Calculated properties

## melt-quenched amorphous Ge22Te5Se66S7 (at.%)
r2SCAN with HSE06's shift results
remark: a learned potential made the glass
n (λ = 1550 nm): 2.508